Computed values

chalcopyrite-type CuPN2 by PBEsol, with the gap widened to HSE06's → electronic dielectric constant with a scissor shift to the HSE06 band gap 5.6, static dielectric constant ε_0 with a scissor correction to the HSE06 gap 10.3